DFT results

At the hybrid DFT (HSE06) level, Cs4Mo5O15(P2O7) [C222_1] shows a calculated smallest valence-to-conduction band separation at the same k-point of 4.80 eV and a calculated E_gap with SO coupling of 4.79 eV. According to PET-OMat-S (machine-learned potential), NaRuFeP2 [F222] (I-4m2 order) has a V/N of 14.9 A^3/atom. According to DFT (r2SCAN), a (010)-oriented ScHf2NiIr2Al3 surface [Amm2] (top layer ScNiAl, then Al) has a work function Φ of 4.02 eV. According to DFT (PBEsol), In2CuO4 [P4/ncc] (remark: not the ground state) has a calculated band gap of 0.00 eV. According to r2SCAN+rVV10, AgH2I3 [P-1] has an E_form of -0.06 eV atom⁻¹. At the DFT (r2SCAN) level, MgPd8Ga2 [C2/m] shows a reflectivity for light of wavelength 450 nm of 55 %, a reflectivity for light of wavelength 550 nm of 58 %, a reflectivity for light of wavelength 633 nm of 61 % and a reflectivity for light of wavelength 650 nm of 62 %. At the DFT (r2SCAN) level, K3TaF8 [P63mc] shows a piezoelectric stress coefficient e_33 maximized over crystal orientation of 0.38 C/m², a maximum longitudinal piezoelectric strain coefficient of 10.9 pC/N, a largest shear component of the piezoelectric strain tensor of 12.2 pC/N, an absolute value of the hydrostatic piezoelectric modulus d_h of 3.4 pC/N, a piezoelectric voltage constant g_33 maximized over crystal orientation of 185 mV m/N and a max. thickness-mode k² of 5.3 %. According to DFT (r2SCAN), Ta5V [P4/mmm] (+3% uniaxial strain along [110]) has a lowest zone-center optical phonon frequency (negative if imaginary) of 52.05 cm^-1. According to DFT (r2SCAN), MnPd6Cu [P4/mmm] has an electric field gradient V_zz at Mn of -0.27 ×10²¹ V/m², an EFG asymmetry parameter η at the Mn site of 0.00, a magnitude of the Mn quadrupole coupling constant of 2.15 MHz, a highest nuclear quadrupole resonance frequency of manganese of 0.644 MHz and an electric field gradient V_zz at Cu of 0.00 ×10²¹ V/m². At the hybrid DFT (HSE06) level, Li5HCl4 [I4/mmm] shows a calculated band gap of 5.89 eV. At the hybrid DFT (HSE06) level, La3YSc4O12 [Pm] shows a calculated smallest valence-to-conduction band separation at the same k-point of 5.92 eV and a calculated E_gap with SO coupling of 5.90 eV. According to DFT (r2SCAN), YAgSeS [P21] has a root-mean-square displacement of Ag along one axis at 0 K of 0.052 Å, a root-mean-square displacement of Y along one axis at 0 K of 0.042 Å, a root-mean-square displacement of Se along one axis at 0 K of 0.043 Å and a root-mean-square displacement of S along one axis at 0 K of 0.053 Å. At the PBEsol+DMFT level, Cd6MgMnS4Se4 [P2/m] shows a maximum dynamically screened moment of a d shell in the paramagnetic state of 4.483 μ_B and a max. d-shell μ_inst of 4.528 μ_B. According to DFT (PBEsol), BaIrSiO6 [P312] has an electronic density of states near the Fermi level (within about 0.2 eV) of 0.617 states/eV per atom, a spin polarisation near the Fermi level of 27.68 % and a maximum site-projected spin moment of 0.662 μ_B. Measurements on BaNb2O6 (phase not stated) find a density of 5.44 g/cm³. According to DFT (r2SCAN), BaNb2O6 (barium metaniobate) [Pmma] has a crystal density of 5.48 g/cm^3, a ΔE vs. competing phases of 36 meV per atom and an E_coh of 6.63 eV atom⁻¹. At the r2SCAN+rVV10 level, Ba2InTe4 [P-1] shows a mean Bader effective charge Q_B of Ba of 1.42 e, a mean Bader effective charge Q_B of In of 0.81 e and a mean Bader effective charge Q_B of Te of -0.91 e.